First-principles data

DFT-HSE06 predicts that Mo1 N2 P2 W1 (Pmc2_1) has a cell volume of 145.0 Å³, a number of formula units Z of 2 and a volume per atom of 12.08 Å³. PBE+D3(BJ) predicts that Bi1 S1 Sb3 Te5 (Cm) has a cell volume (Z = 2) of 609.5 Å³. DFT-r2SCAN gives Co1 Pd1 V6 (Pm-3) a cell volume (Z = 1) of 104.3 Å³. r2SCAN+U predicts that In2 Ni2 O5 (P-1) has a cell volume of 420.8 Å³ and a number of atoms in the cell of 36. DFT-PBE gives Ba2 O5 W1 (Pnma) a cell volume of 510.5 Å³ and a number of atoms in the cell of 32. SevenNet-l3i5 (machine-learned potential) predicts that Co (I4/mmm) has a cell volume of 21.99 Å³ and a number of atoms in the cell of 2. DFT-PBEsol gives Ag2 Ir1 Pd5 (P2/m) a cell volume (Z = 1) of 119.2 Å³. DFT-PBEsol predicts that Au1 Mg1 Zn2 (I4/mmm) has a cell volume (8 atoms) of 123.8 Å³. DFT-PBEsol gives As3 Li4 P1 Zn4 (P-43m) a cell volume (12 atoms) of 198.1 Å³. DFT-PBEsol predicts that As1 Ga6 P5 (P31m) has a cell volume of 245.8 Å³ and a number of atoms in the cell of 12. MACE-MPA-0 (machine-learned potential) predicts that Mg1 Se3 Zn2 (P3m1) has a cell volume of 149.3 Å³, a number of formula units Z of 1 and a volume per atom of 24.89 Å³. DFT (LDA) gives MoGeSi (I4mm) a cell volume of 82.75 Å³ and a number of atoms in the cell of 6. OFR2 predicts that V7Ag (I4/mmm) has a cell volume of 216.2 Å³, a number of formula units Z of 2 and a volume per atom of 13.51 Å³. DFT-r2SCAN predicts that SnZnS2 (R-3m) has a cell volume (hexagonal axes, 12 atoms) of 242.6 Å³ and a volume per atom of 20.21 Å³. DFT-PBEsol gives S2 Sn1 (I4/mcm) a cell volume (12 atoms) of 260.2 Å³ and a volume per atom of 21.69 Å³. r2SCAN+rVV10 gives Ag2 Mn3 Te4 (I-42m) a cell volume of 515.2 Å³ and a number of formula units Z of 2.